r2SCAN+rVV10 run on (100) Ba2CdSe3 surface [Pnma] finished: specific surface energy = 0.7 J/m^2